* monoclinic Cd$_{4}$SnS$_{6}$ (No. 9): PBE cell volume 1151 Å³, number of atoms in the cell 44, volume per atom 26.17 Å³
* tetragonal SrCaTe$_{4}$ (No. 125): PET-OMAD-S (machine-learned potential) cell volume 378.9 Å³, number of formula units Z 2
* tetragonal MgNiPd$_{4}$Ga$_{2}$ (No. 123): r²SCAN cell volume 112.6 Å³, number of atoms in the cell 8, volume per atom 14.07 Å³
* orthorhombic Ag$_{2}$Ga$_{2}$Se$_{3}$S (No. 42): PET-MAD-S 1.6 (machine-learned potential) cell volume 678.8 Å³, number of atoms in the cell 32
* monoclinic Ga$_{2}$Si$_{2}$O$_{7}$ (No. 12): PBEsol cell volume 229.1 Å³, number of formula units Z 2, volume per atom 10.41 Å³
* cubic ZnIn (No. 221): PBEsol cell volume (2 atoms) 40.54 Å³, volume per atom 20.27 Å³
* tetragonal HfZr$_{3}$O$_{8}$ (No. 139): r²SCAN cell volume (24 atoms) 262.4 Å³, volume per atom 10.93 Å³
* monoclinic HfTiO$_{4}$ (No. 8): PET-OMat-S (machine-learned potential) cell volume (24 atoms) 325.0 Å³
* MgZnGaAl2 (I4mm): PBEsol cell volume (10 atoms) 179.1 Å³
* monoclinic Sr$_{2}$Ga$_{2}$O$_{5}$ (No. 12): PET-OMat-S (machine-learned potential) cell volume 253.6 Å³, number of atoms in the cell 18, volume per atom 14.09 Å³
* Ba4Zr3O10 (I4/mmm): PBEsol cell volume (34 atoms) 524.3 Å³, volume per atom 15.42 Å³
* hexagonal KZnAs (No. 194): HSE06 cell volume (Z = 2) 161.2 Å³
* CsPtAs3 (Cmcm): r2SCAN+rVV10 cell volume 690.8 Å³, number of formula units Z 4, volume per atom 34.54 Å³
* cubic Sm$_{6}$Co$_{6}$As$_{17}$ (No. 217): PBE cell volume 1157 Å³, number of atoms in the cell 58
* tetragonal NaGaS$_{2}$ (No. 122): r²SCAN cell volume 364.0 Å³, number of formula units Z 4
* trigonal Pb$_{2}$CdBeTe$_{4}$ (No. 156): PET-OMat-S (machine-learned potential) cell volume (8 atoms) 297.5 Å³, volume per atom 37.19 Å³
* monoclinic Ba$_{2}$Nb$_{2}$O$_{5}$N (No. 6): r²SCAN cell volume (30 atoms) 416.4 Å³
* tetragonal Fe$_{7}$Ga (No. 139): r²SCAN cell volume (Z = 2) 190.1 Å³
* Li2ZnSiTe4 (I-4): r2SCAN+rVV10 cell volume (16 atoms) 460.8 Å³
* orthorhombic ScSn$_{2}$ (No. 63): LDA cell volume 265.2 Å³, number of formula units Z 4, volume per atom 22.10 Å³
* beta-TeO$_{2}$ (No. 61): r2SCAN+D4 cell volume (24 atoms) 370.3 Å³, volume per atom 15.43 Å³
* tetragonal Mg$_{2}$ZrTiO$_{6}$ (No. 123): PBEsol cell volume 122.6 Å³, number of formula units Z 1, volume per atom 12.26 Å³
* tetragonal Si$_{4}$C (No. 119): Tersoff (force field) (remark: doubtful: it relaxed to a cell whose proportions differ from the given one's by over 8%) cell volume (20 atoms) 306.5 Å³
* Mg3Hf2Ru (P4/mmm): PET-OMat-S (machine-learned potential) cell volume (6 atoms) 124.7 Å³